{"compound": "hexagonal ScAl3 (scandium trialuminide)", "space_group": "P63/mmc", "method": "r²SCAN", "median phonon energy weighted by contribution to the resistivity at 77 K [meV]": 15}